DFT results

Ag2SnSiTe4 (Fmm2, no. 42), for T = 300 K | r2SCAN+rVV10 | lattice thermal conductivity 0.53 W/(m K) | isotopically pure lattice thermal conductivity 0.53 W/(m K) | lattice thermal conductivity in 100 nm grains 0.46 W/(m K) | lattice thermal diffusivity 0.41 mm²/s | isochoric heat capacity 1.28 MJ/(m³ K) | heat capacity weighted anharmonic linewidth percent of frequency 6.4
SrAg(SeO3)2 (C2/c, no. 15), for T = 300 K | r2SCAN | lattice thermal conductivity (a) 1.6 W/(m K) | lattice thermal conductivity (b) 2.7 W/(m K) | lattice thermal conductivity (c) 2.4 W/(m K)